Calculated properties

ordered MgSe0.25Te0.75 (P-4m2) was studied in DFT-PBEsol (remark: doubtful: two programs disagree under PBEsol), where its volume equals 31 Å³/atom.
Within DFT-PBEsol, NbMoRuIr (F-43m) is found to have a volume of 15 Å³/atom.
In2SnO4 (P21/c) was studied in r2SCAN+rVV10, where its volume equals 16 Å³/atom.
Within hybrid DFT (HSE06), BaSrAl4S4Se4 (C222) (at 4 GPa) is found to have a volume of 24 Å³/atom.
Within r2SCAN+U, CuCoCrO4 (P4122) is found to have a volume of 10 Å³/atom.
Within optB86b-vdW, YRu2GeSi (I4mm) (+2% biaxial strain in the (001) plane) is found to have a volume of 18 Å³/atom.
Within DFT-PBEsol, SrMn2F6 (C2/m) (remark: not the ground state) is found to have a volume of 16 Å³/atom.
Within hybrid DFT (HSE06), LaZn3Al (I4mm) is found to have a volume of 20 Å³/atom.